DFT results

r2SCAN gives monoclinic Ir2Zn3Ga (C2/c, no. 15) a nearest neighbours (Ir–Ga) of 2.50 Å and a nearest neighbours (Ir–Zn) of 2.53 Å.
r2SCAN gives orthorhombic Mg3In13 (Amm2, no. 38) a nearest neighbours (In–In) of 3.17 Å and a nearest neighbours (Mg–In) of 3.19 Å.